First-principles data

Calculations on Lu2TeSeH2 in P-6m2, no. 187 with LDA yield a unit cell volume of 93.90 Å³ and a number of atoms in the cell of 6.
Calculations on GeSi3 in I-42d, no. 122 with Tersoff (force field) yield a unit cell volume (16 atoms) of 330.3 Å³ and a volume per atom of 20.64 Å³.
With PBEsol, we obtain for Al2Si2S3O3 in P1, no. 1 a unit cell volume of 143.1 Å³, a number of formula units Z of 1 and a volume per atom of 14.31 Å³.
Calculations on alpha-NdB3O6 with r2SCAN yield a unit cell volume of 406.4 Å³ and a number of formula units Z of 4.
Calculations on V7Sn in I4/mmm, no. 139 with rev-vdW-DF2 yield a unit cell volume (Z = 2) of 229.9 Å³ and a volume per atom of 14.37 Å³.
With HSE06, we obtain for PdAuSn6 in R-3, no. 148 a unit cell volume (hexagonal axes, 24 atoms) of 594.0 Å³ and a volume per atom of 24.75 Å³.
With PET-OMat-S (machine-learned potential), we obtain for Pb4HgSeTe4 in R3m a unit cell volume (hexagonal axes) of 1003 Å³ and a number of atoms in the cell of 30.
With SevenNet-0 (machine-learned potential), we obtain for BaPd2BiAs in P4mm, no. 99 (remark: doubtful: it relaxed to a cell whose proportions differ from the given one's by over 8%) a unit cell volume of 131.2 Å³ and a number of atoms in the cell of 5.